Calculated properties

Crystal & Space group & Method & Remark & Result \\
\hline
Pt2GaSe3 & P-3m1 & HSE06 & - & calculated band gap with spin-orbit coupling 0.00 eV \\
F7Mn6O5 & Amm2, #38 & r2SCAN+U & metallic, and in good metals electrons carry most of the heat & bulk over shear modulus 2.95; longitudinal sound speed 6.41 km/s; transverse sound speed 3.10 km/s; mean sound speed 3.48 km/s; Debye temperature 461 K; minimum lattice thermal conductivity 1.4 W/(m K) \\
Sc4CuGa3 intermetallic & R-3m, #166 & r2SCAN & - & unscreened plasma energy of free electrons 3.26 eV; least unscreened plasma energy over polarisations 3.10 eV; lowest plasmon 13.90 eV; sunlight absorbed by an opaque piece 47 %; daylight through a 10 nm film 23 %; width of hyperbolic range 0.00 eV \\
Fe2OSe2Sr & Pmmn, #59 & r2SCAN & - & bulk over shear modulus 1.98; longitudinal sound speed 4.18 km/s; transverse sound speed 2.30 km/s; mean sound speed 2.56 km/s; Debye temperature 278 K; minimum lattice thermal conductivity 0.65 W/(m K) \\